Simulation summary

[WC] AlB2-type MgB2 (P6/mmm): N(E) within ~0.2 eV of EF = 0.232 states/eV per atom, Fermi-surface average of vF = 8.449 10⁵ m/s